r2SCAN+rVV10 predicts that CsHf$_{3}$ZrN$_{5}$ (R3m) has a volume of the unit cell (hexagonal axes) of 411.9 Å³ and a number of atoms in the cell of 30.
DFT-r2SCAN gives LaZn$_{2}$HgSi (I4mm) a unit cell volume of 203.1 Å³ and a number of formula units Z of 2.
DFT-r2SCAN predicts that Sr$_{3}$In$_{4}$Ga$_{2}$As$_{6}$ (C2/m) has a unit-cell volume (30 atoms) of 816.6 Å³ and a volume per atom of 27.22 Å³.
PW91 predicts that Sn$_{2}$Ge$_{5}$Si$_{5}$ (P1) has a unit cell volume of 294.9 Å³, a number of atoms in the cell of 12 and a volume per atom of 24.58 Å³.
r2SCAN+rVV10 gives Mg4HgCd2ZnSb16 (I222) a volume of the conventional unit cell of 1470 Å³, a number of formula units Z of 2 and a volume per atom of 30.62 Å³.
r2SCAN+U predicts that LiCrSiO$_{4}$ (Cmcm) has a cell volume V (Z = 4) of 264.6 Å³.
LAK predicts that CdZnSSe (P3m1) has a conventional cell volume of 100.3 Å³, a number of formula units Z of 1 and a volume per atom of 25.08 Å³.
HSEsol predicts that NaInSe$_{2}$ (I4/mcm) has a volume of the unit cell (Z = 4) of 393.9 Å³.
rVV10 gives Re2MoS5Te (Cm) a volume of the conventional unit cell (Z = 2) of 354.7 Å³.
DFT-PBEsol gives iron diantimonide (FeSb$_{2}$) (Pnnm) a conventional cell volume of 115.8 Å³ and a number of formula units Z of 2.
PET-OMat-S (machine-learned potential) gives Na2GeBr4 (Cmmm) a volume of the unit cell of 433.6 Å³ and a number of atoms in the cell of 14.
DFT-r2SCAN predicts that Ti3Co5P4 (Pm) has a cell volume V (Z = 1) of 141.1 Å³.
DFT-PBEsol gives ordered In$_{0.5}$Al$_{0.5}$P (P$\bar{4}$m2) a cell volume of 91.01 Å³ and a number of atoms in the cell of 4.
r2SCAN+D3(BJ) gives ZrTaSn$_{2}$S$_{8}$ (P2/m) a cell volume (Z = 1) of 270.1 Å³.
WC predicts that CaPdSb$_{2}$O$_{6}$ (R3) has a conventional cell volume (hexagonal axes) of 413.3 Å³ and a number of formula units Z of 3.
DFT-PBEsol gives Ga$_{5}$PAsSb$_{3}$ (Imm2) a unit cell volume (20 atoms) of 509.9 Å³.
r2SCANh predicts that Sr16Ca7TiGeW7O48 (P1) has a unit cell volume of 1098 Å³ and a number of formula units Z of 1.
DFT-PBEsol predicts that Rb$_{3}$NaAu$_{2}$Sb$_{2}$ (Pm) has a cell volume V of 269.4 Å³, a number of atoms in the cell of 8 and a volume per atom of 33.68 Å³.
MACE-MPA-0 (machine-learned potential) predicts that AuAg$_{2}$In$_{4}$ (P$\bar{1}$) has a unit cell volume of 164.0 Å³ and a number of formula units Z of 1.
MACE-MPA-0 (machine-learned potential) gives GeSi$_{3}$ (Pmmn) a volume of the unit cell of 168.5 Å³ and a number of formula units Z of 2.
r2SCAN+rVV10 predicts that MgBi2 (Pnnm) has a unit cell volume of 177.1 Å³ and a number of atoms in the cell of 6.
r2SCAN+rVV10 predicts that YCu$_{3}$Sb$_{3}$ (P4/nmm) has a unit cell volume (Z = 2) of 284.9 Å³.
r2SCAN+D4 gives SbSe$_{7}$I (P$\bar{1}$) a cell volume (18 atoms) of 563.0 Å³.
DFT-PBEsol predicts that La$_{4}$N$_{2}$O (R$\bar{3}$m) has a unit cell volume (hexagonal axes) of 430.5 Å³ and a number of formula units Z of 3.
PET-MAD-S 1.6 (machine-learned potential) gives ordered Si$_{0.5}$Ge$_{0.5}$ (Pmma) a unit cell volume (4 atoms) of 85.59 Å³.
DFT-PBE predicts that Ti4PtAl7 (Pmmm) has a unit-cell volume (12 atoms) of 189.5 Å³ and a volume per atom of 15.79 Å³.
r2SCAN+D3(BJ) gives Bi$_{6}$Se$_{2}$S$_{4}$Te$_{3}$ (Cm) a unit cell volume (Z = 2) of 884.7 Å³.
DFT-PBEsol predicts that Fe2CoAl (F-43m) has a unit cell volume of 178.1 Å³ and a number of atoms in the cell of 16.
r2SCANh gives BeScAlS$_{4}$ (Pnma) a unit cell volume of 562.5 Å³ and a number of formula units Z of 4.
DFT-PBEsol gives InScZnO$_{4}$ (R3m) a conventional cell volume (hexagonal axes, Z = 3) of 263.3 Å³.
r2SCAN+rVV10 predicts that CsPbAs (C2/m) has a volume of the unit cell (Z = 4) of 469.7 Å³ and a volume per atom of 39.14 Å³.
HSEsol predicts that FeGaPb (F$\bar{4}$3m) (remark: not the ground state) has a cell volume V of 241.6 Å³, a number of atoms in the cell of 12 and a volume per atom of 20.14 Å³.